cubic InP (space group F4̄3m) by LDA+SOC -> electron effective mass m* 0.05 m₀ [measured: electron mass 0.08 m_e (zincblende, 298 K)]
rock-salt NaCl (space group Fm-3m) by WC -> electron effective mass m* 0.39 m₀
CuAu-ordered Ga₀.₅Al₀.₅N by DFT-LDA -> electron effective mass m* 0.28 m₀
Li8TeO3 (space group Pm-3m) by DFT (PBE) -> electron effective mass m* 0.53 m₀
rock-salt PbSe (space group Fm-3m), +1.5% biaxial strain in the (001) plane by DFT-LDA (remark: doubtful: the gap is so narrow that the bands may be inverted) -> electron effective mass m* 0.10 m₀ [measured: unstrained PbSe (Fm-3m): electron mass 0.3 m_e (average weighted mass)]
c-BAs, at a pressure of 2.5 GPa by revPBE -> electron effective mass m* 0.29 m₀
rhombohedral SbScSe₂Te (space group R3m), in the SbGaSe₂Te lattice by PBE+D3(BJ) -> electron effective mass m* 0.53 m₀
cubic KSrBiZrO₆ (space group F4̄3m) by r2SCAN meta-GGA -> electron effective mass m* 0.37 m₀
ScInSi2O7 (space group C2) by WC -> electron effective mass m* 0.53 m₀
Li6BiSb (space group Pmmn), 2 + 2 superlattice by r2SCAN meta-GGA (remark: doubtful) -> electron effective mass m* 0.35 m₀
wurtzite AlN (space group P63mc), -0.5% biaxial strain in the (10-10) plane by PBE+D4 -> electron effective mass m* 0.31 m₀
cubic K₃Sb by DFT-LDA -> electron effective mass m* 0.13 m₀
rhombohedral Sr₂AlSbO₆ (space group R3) by r2SCAN meta-GGA -> electron effective mass m* 0.45 m₀
In3GaN4 (space group R-3m) by LAK -> electron effective mass m* 0.11 m₀
tetragonal Al₃SbAs₂ (space group I4̄m2) by r²SCAN+D3(BJ) (remark: doubtful) -> electron effective mass m* 0.35 m₀
tetragonal ordered Sc₀.₅Al₀.₅N (space group P4/mmm), +3.6% [110] uniaxial strain by mBJ -> electron effective mass m* 0.39 m₀